O4 Pd1 Ru1 [Cmmm] was studied in r2SCAN meta-GGA, where its net magnetic moment equals 0.00 μB/formula unit.